r2SCAN run on Y3MgAl2 [P4/mmm] finished: main component V_zz of the EFG tensor at Mg = 0.87 ×10²¹ V/m², asymmetry parameter η of the Mg EFG tensor = 0.00, Mg NQCC (absolute value) = 4.17 MHz, Mg NQR frequency ν_NQR (highest line) = 1.25 MHz, main component V_zz of the EFG tensor at Al = -0.62 ×10²¹ V/m², asymmetry parameter η of the Al EFG tensor = 0.00